Calculations on Li3CaHf12N16 (space group Im-3m) with r²SCAN yield a total spin moment of 0.00 μB per formula unit.
With r²SCAN, we obtain for trigonal Cu$_3$Tb$_7$Te$_{12}$ (space group P31m, trigonal) (remark: 4f moments left out) a total spin moment of 0.00 μB per formula unit.
With r²SCAN, we obtain for cubic Sn$_4$Pb$_3$Rh$_3$ (space group Im$\bar{3}$m, cubic) a total spin moment of 0.00 μB per formula unit.
Calculations on tetragonal IrZnCoO$_4$ (space group P4$_1$22, tetragonal) with r²SCAN (remark: another spin order may be lower) yield a total spin moment of 4.00 μB per formula unit.
With LDA, we obtain for CsCl-type CdGd (space group Pm$\bar{3}$m, cubic) a total spin moment of 7.38 μB per formula unit.
With r²SCAN, we obtain for orthorhombic Nb$_3$Ta$_2$Ti$_2$B$_4$C$_4$ (space group Immm, orthorhombic) a total spin moment of 0.00 μB per formula unit.
Calculations on tetragonal Sn$_8$Cd$_7$Cu$_{16}$SrS$_{32}$ (space group I$\bar{4}$2m, tetragonal) with r2SCANh yield a total spin moment of 0.00 μB per formula unit.
With r²SCAN, we obtain for YFeInGaN4 (space group P1) a total spin moment of 0.00 μB per formula unit.
Calculations on monoclinic Dy<sub>2</sub>PdGeO<sub>6</sub> (space group No. 15) with r²SCAN (remark: 4f moments left out) yield a total spin moment of 0.00 μB per formula unit.
Calculations on eta-manganese(II) nitride (space group I4/mmm, tetragonal) with r2SCAN+rVV10 yield a total spin moment of 0.00 μB per formula unit.
Calculations on rhombohedral lithium manganese oxide (LiMn$_2$O$_4$) (space group R3m, rhombohedral) with PBE yield a total spin moment of 2.00 μB per formula unit.
Calculations on rhombohedral chromium triiodide with r2SCAN+U+rVV10 yield a total spin moment of 3.0 μB per formula unit.
Calculations on Ca2RhH5 (space group I4mm) with r²SCAN yield a total spin moment of 0.00 μB per formula unit.
Calculations on rhombohedral In$_{27}$CuAs$_{27}$I (space group R3, rhombohedral) with HSEsol yield a total spin moment of 0.00 μB per formula unit.
With r²SCAN, we obtain for tetragonal Sn$_3$Sr (space group I4/mmm, tetragonal) a total spin moment of 0.00 μB per formula unit.
With r2SCAN+D4, we obtain for triclinic phosphorus trichloride (PCl$_3$) (space group P$\bar{1}$, triclinic) a total spin moment of 0.00 μB per formula unit.
With RS-DDH, we obtain for triclinic C$_{12}$H$_{11}$Cl$_3$CoN$_6$ (space group P$\bar{1}$, triclinic) (remark: another spin order may be lower) a total spin moment of 3.00 μB per formula unit.
Calculations on rhombohedral molybdenum(III) oxide (Mo$_2$O$_3$) (space group R$\bar{3}$c, rhombohedral) with HSE06 yield a total spin moment of 0.00 μB per formula unit.
Calculations on CsReCl6 (space group R-3) with rev-vdW-DF2 yield a total spin moment of 2.0 μB per formula unit.
Calculations on orthorhombic SnGeSe$_2$ (space group Pmc2$_1$, orthorhombic) with optB86b-vdW yield a total spin moment of 0.00 μB per formula unit.
Calculations on ScAlB3 (space group Cmcm) with r²SCAN yield a total spin moment of 0.00 μB per formula unit.
Calculations on tetragonal strontium metatantalate (SrTa$_2$O$_6$) (space group P4/mmm, tetragonal) with r²SCAN yield a total spin moment of 0.00 μB per formula unit.
Calculations on orthorhombic Bi$_4$Cd$_3$Ba$_2$ (space group Cmce, orthorhombic) with r2SCAN+rVV10 yield a total spin moment of 0.00 μB per formula unit.
Calculations on orthorhombic TaEu$_2$N$_3$ (space group Cmc2$_1$, orthorhombic) with r²SCAN yield a total spin moment of 14.00 μB per formula unit.